{"formula": "Se4SnY2", "sg": "C2/m, #12", "xc": "r2SCAN+rVV10", "conventional cell volume [Å³]": 409.1, "number of formula units Z": 2, "volume per atom [Å³]": 29.22}
{"formula": "Ca2CdZnSe4", "sg": "R3m", "xc": "r²SCAN", "cell volume (hexagonal axes) [Å³]": 727.1, "number of atoms in the cell": 24, "volume per atom [Å³]": 30.29}
{"formula": "zinc-blende AlN", "xc": "r2SCAN+rVV10", "unit cell volume [Å³]": 83.16, "number of formula units Z": 4}
{"formula": "IrPt", "sg": "R-3m, #166", "xc": "r²SCAN", "cell volume (hexagonal axes, 6 atoms) [Å³]": 88.74, "volume per atom [Å³]": 14.79}
{"formula": "B2Ti2V", "sg": "P4/mbm, #127", "xc": "DFT-LDA", "cell volume (Z = 2) [Å³]": 105.5}
{"formula": "Cd3TeS2", "sg": "C2", "xc": "optB88-vdW", "conventional cell volume (Z = 4) [Å³]": 618.9}
{"formula": "ArSe2", "sg": "P2, #3", "xc": "r2SCAN+rVV10", "unit cell volume [Å³]": 2197, "number of atoms in the cell": 72}
{"formula": "Al8CoFe3N12", "sg": "P3m1, #156", "xc": "r²SCAN", "unit cell volume [Å³]": 252.2, "number of formula units Z": 1}
{"formula": "Al2B4FeMn3", "sg": "Cm, #8", "xc": "SevenNet-l3i5 (machine-learned potential)", "cell volume [Å³]": 181.5, "number of atoms in the cell": 20}
{"formula": "In2PbS4", "sg": "Pnma, #62", "xc": "r²SCAN", "unit cell volume [Å³]": 632.5, "number of atoms in the cell": 28}
{"formula": "Cu3Ta", "sg": "P4/mmm, #123", "xc": "DFT-LDA", "unit cell volume [Å³]": 49.96, "number of atoms in the cell": 4}
{"formula": "Au6ScY", "sg": "Pmm2, #25", "xc": "r²SCAN", "unit cell volume (Z = 1) [Å³]": 151.2, "volume per atom [Å³]": 18.90}
{"formula": "GaSSbZn", "sg": "Cm, #8", "xc": "r2SCAN+D3(BJ)-ATM", "conventional cell volume (8 atoms) [Å³]": 193.0, "volume per atom [Å³]": 24.12}
{"formula": "ordered Si1.5Ge0.5C", "sg": "P21, #4", "xc": "DFT-LDA", "unit cell volume (12 atoms) [Å³]": 153.1}
{"formula": "Ge4Sn13", "sg": "Fd-3m, #227", "xc": "r²SCAN", "cell volume V (Z = 8) [Å³]": 5024, "volume per atom [Å³]": 36.94}
{"formula": "Cl6FLi4Mn", "sg": "I-4m2, #119", "xc": "r2SCAN+U", "cell volume [Å³]": 518.2, "number of formula units Z": 2}
{"formula": "Ag2BiGaS4", "sg": "I-42m, #121", "xc": "GGA-PBEsol", "cell volume (Z = 2) [Å³]": 380.3, "volume per atom [Å³]": 23.77}
{"formula": "AgCuGa2STe3", "sg": "Cm, #8", "xc": "r2SCAN+SOC", "unit cell volume [Å³]": 423.5, "number of atoms in the cell": 16}
{"formula": "LaSi", "sg": "Cmcm, #63", "xc": "r²SCAN", "cell volume (16 atoms) [Å³]": 412.8, "volume per atom [Å³]": 25.80}
{"formula": "AlY", "sg": "Cmcm, #63", "xc": "SevenNet-0 (machine-learned potential)", "unit cell volume (8 atoms) [Å³]": 193.3}
{"formula": "W3MoO12", "sg": "R-3", "xc": "GGA-PBE", "cell volume (hexagonal axes, 48 atoms) [Å³]": 674.3}
{"formula": "Sb4Se8Si", "sg": "F-43m, #216", "xc": "HSE", "cell volume [Å³]": 1519, "number of formula units Z": 4, "volume per atom [Å³]": 29.21}
{"formula": "Ag2BaSn2", "sg": "I4/mmm, #139", "xc": "r²SCAN", "conventional cell volume [Å³]": 270.3, "number of atoms in the cell": 10, "volume per atom [Å³]": 27.03}
{"formula": "GaO12P2STa", "sg": "Cc, #9", "xc": "r²SCAN", "unit cell volume [Å³]": 920.0, "number of atoms in the cell": 68, "volume per atom [Å³]": 13.53}